DFT results

Bi2 Cl1 Er1 O4 [P4/mmm, tetragonal], hole-type charge carriers; HSE06 hybrid DFT; highest power factor over relaxation time (with a coefficient of at least 100 microvolt per K, 300 K) 9.7 ×10¹⁰ W/(m K² s)
Al1 B1 Ga2 P4 [P3m1, trigonal], (10-10) biaxial strain, ε$_{∥}$ = +3%, ε$_{⊥}$ = 0; GFN1-xTB (tight binding); lowest optical phonon at the zone centre (negative if imaginary) 65.83 cm⁻¹